- Sr3Cu4Ge4 (space group Immm): r2SCAN meta-GGA γ_min for Γ-point modes with ω > 50 cm⁻¹ 0.77, mode Grüneisen parameter γi for the highest zone-centre optical mode 1.98, slope of wavenumber versus pressure for the highest mode at the Brillouin zone centre 6.48 cm⁻¹ per GPa, maximum phonon frequency ω_max at the Gamma point (no NAC) 219 cm^-1, dω/dP of the highest Raman-active mode 5.88 cm⁻¹ per GPa, bulk modulus from hydrostatic compression 67 GPa
- Cs3AcNb2O8 (space group P-3m1): r2SCAN shifted to the HSE06 gap direct absorption edge (α = 1 μm⁻¹) 6.06 eV, calculated absorption onset energy minus bandgap 0.07 eV, direct absorption edge (α = 10 μm⁻¹) 6.42 eV, direct contribution to the absorption coefficient at 589 nm 0.00 per μm, theoretical maximum power conversion efficiency of a 0.5 μm thick solar cell from direct absorption 0.0 %
- Cr2Ti3Sn(PO4)6 (space group P1): r2SCAN+U average Bader charge of Cr 1.58 e, average Bader charge of Ti 2.28 e, average Bader charge of Sn 2.74 e, average Bader charge of P 3.91 e, average Bader charge of O -1.51 e
- Mn3(AsO4)2 (space group P21/c): r2SCAN+U hydrostatic pressure coefficient of the energy gap -17.1 meV/GPa, calculated dE_g/d ln V 1.33 eV, calculated V(∂Eg^dir/∂V) 1.51 eV, logarithmic derivative of the magnetic moment with respect to volume 0.05, incompressibility K 77.9 GPa
- Ag3Te (space group P63/mmc), (0001) surface, 9.5 Å film: AM05 (remark: doubtful: it includes the strain energy of another functional's geometry) E_surf 0.69 J/m2
- Cu2MgGeTe4 (space group I-42m), mobile holes (h⁺): HSE06+SOC absolute Seebeck coefficient S(T = 900 K) at doping level N = 1e+18 cm⁻³ 276 μV/K, absolute Seebeck coefficient S(T = 900 K) at doping level N = 1e+19 cm⁻³ 392 μV/K, absolute Seebeck coefficient S(T = 900 K) at doping level N = 1e+20 cm⁻³ 213 μV/K, absolute Seebeck coefficient S(T = 900 K) at doping level N = 1e+21 cm⁻³ 85 μV/K
- Ta2RhB2 (space group P4/mbm): r2SCAN meta-GGA dNN(B–B) 1.88 Å, dNN(Rh–B) 2.32 Å, dNN(Ta–B) 2.46 Å
- CaBi4S7 (space group Cm), mobile holes (h⁺): r2SCAN+SOC (remark: The undoped crystal's own electrons and holes change the coefficient by 10 μV/K or more up to 10¹⁹ per cm³ at 900 K, and the second set's often at heavier doping and lower temperature too. Those values, of which some even have their sign reversed, hang on the gap, and on giving electrons and holes the same relaxation time. r2SCAN usually makes a gap too narrow. HSE06 gives these bands a gap of 1.00 eV) absolute Seebeck coefficient S(T = 900 K) at doping level N = 1e+18 cm⁻³ -33 μV/K, absolute Seebeck coefficient S(T = 900 K) at doping level N = 1e+19 cm⁻³ 457 μV/K, absolute Seebeck coefficient S(T = 900 K) at doping level N = 1e+20 cm⁻³ 302 μV/K, absolute Seebeck coefficient S(T = 900 K) at doping level N = 1e+21 cm⁻³ 131 μV/K